Computed values

We ran HSE on K2AgIrCl6 in R-3 and found that its calculated energy band gap is 2.6 eV.